First-principles data

PBEsol gives Hf2PtPd (Amm2) a unit cell volume of 145.7 Å³ and a number of atoms in the cell of 8. r2SCAN predicts that GaHf3N2 (P63/mmc) has a volume of the unit cell of 169.0 Å³ and a number of atoms in the cell of 12. PBEsol predicts that ZrTaN$_2$ (C2/m, #12) has a unit cell volume of 177.0 Å³ and a number of formula units Z of 4. PET-OMAD-S (machine-learned potential) predicts that HfMoN$_2$ (P$\bar{6}$, #174) has a cell volume V of 136.4 Å³, a number of formula units Z of 3 and a volume per atom of 11.37 Å³. LDA predicts that S (Pm-3m) has a unit cell volume (1 atom) of 16.36 Å³ and a volume per atom of 16.36 Å³. r2SCAN predicts that Sr$_3$B$_2$O$_6$ (R$\bar{3}$c, #167) has a cell volume (hexagonal axes, 66 atoms) of 893.2 Å³. PET-OMAD-S (machine-learned potential) gives InAs a volume of the unit cell of 226.2 Å³ and a number of formula units Z of 4. r2SCAN predicts that Ti3SiN2 (P63/mmc) has a cell volume (12 atoms) of 135.6 Å³. r2SCAN+rVV10 predicts that Ag$_3$CdIn$_4$ (Amm2, #38) has a cell volume of 335.8 Å³ and a number of formula units Z of 2. LDA gives CoS (P4/nmm, #129) a cell volume V (Z = 2) of 58.50 Å³. r2SCAN gives LuCu5S4 (Pmc21) a cell volume V (Z = 2) of 324.4 Å³. r2SCAN gives TcCuF6 (R-3) a unit cell volume (hexagonal axes, 24 atoms) of 291.3 Å³ and a volume per atom of 12.14 Å³.